Simulation summary

Sr2IrCu (R3m) by r²SCAN+rVV10 -> states at the Fermi level 0.51 per eV per atom
Gd₅Au₂Sb (I4/mcm) by r2SCAN -> states at the Fermi level 0.91 per eV per atom
Ti4CuZn5 (P4/mmm) by r2SCAN -> states at the Fermi level 0.43 per eV per atom
Ag₆ScF₁₂ (R3̄) by r2SCAN -> states at the Fermi level 0.35 per eV per atom
InTi4N2S (P-6m2) by r2SCAN -> states at the Fermi level 0.52 per eV per atom
BiAlOsO6 (P312) by r2SCAN -> states at the Fermi level 0.20 per eV per atom
La12Ru6Sn (Im-3) by r2SCAN -> states at the Fermi level 0.96 per eV per atom
AgAuZn2 (P4/mmm) by r2SCAN -> states at the Fermi level 0.23 per eV per atom
ZrCoPt₂ (P4/mmm) by r2SCAN -> states at the Fermi level 0.26 per eV per atom
Sc₄PdTe (Pnma) by r2SCAN -> states at the Fermi level 0.76 per eV per atom
Ni₂ZnAl₂ (P4/mbm) by r2SCAN -> states at the Fermi level 0.22 per eV per atom
V₂Cr₃Ge (P6₃/mmc) by r2SCAN -> states at the Fermi level 0.37 per eV per atom
Y₂SnTe (P4/mmm) by r²SCAN+rVV10 -> states at the Fermi level 0.24 per eV per atom
Na₂Cu₂TiSe₄ (C2/m) by r2SCAN -> states at the Fermi level 0.11 per eV per atom
CaLa₁₅Y₄ (P4/mmm) by r2SCAN -> states at the Fermi level 0.72 per eV per atom
MgZn2-type KAg₂ by r2SCAN -> states at the Fermi level 0.25 per eV per atom
Ni (I4/mmm) by r2SCAN -> states at the Fermi level 1.02 per eV per atom
Zr₅CoSn₃ (P6₃/mcm) by r2SCAN -> states at the Fermi level 0.73 per eV per atom
BaCuP₂ (P2/m) by r2SCAN -> states at the Fermi level 0.25 per eV per atom
Sc3Cu2Ag (P4/mmm) by r2SCAN -> states at the Fermi level 0.66 per eV per atom
HfRh₆SiP₃ (P6̄) by r2SCAN -> states at the Fermi level 0.30 per eV per atom
La₂ZnGa (Fm3̄m) by r2SCAN -> states at the Fermi level 0.97 per eV per atom
Hf₂NiZn₃ (Pmm2) by r2SCAN -> states at the Fermi level 0.73 per eV per atom
V2ZnC (R3m) by r2SCAN -> states at the Fermi level 0.43 per eV per atom
Ti₄MnRh₅ (P4/mmm) by r2SCAN -> states at the Fermi level 0.86 per eV per atom
VCuZn (Cmme) by r2SCAN -> states at the Fermi level 0.59 per eV per atom
Ca2Cu4Ga3Sn (P-4m2) by r2SCAN -> states at the Fermi level 0.37 per eV per atom
ZrCu₂Ge₂ (I4/mmm) by r2SCAN -> states at the Fermi level 0.31 per eV per atom
MgIn₄ (C2) by r2SCAN -> states at the Fermi level 0.43 per eV per atom
Sc₃Ti (Pmm2) by r2SCAN -> states at the Fermi level 1.04 per eV per atom
CrMnRhGa (F4̄3m) by r2SCAN -> states at the Fermi level 0.37 per eV per atom
Ag₄Au₄Sn (I4/mmm) by r2SCAN -> states at the Fermi level 0.27 per eV per atom